Computed values

C3 Ca3 Se1 (space group P-6m2) by GGA-PBEsol → lowest optical phonon frequency at Γ (imaginary shown as negative) 77.42 cm^-1, mean clamped-ion dielectric constant 5.883, orientationally averaged refractive index in the long-wavelength limit 2.425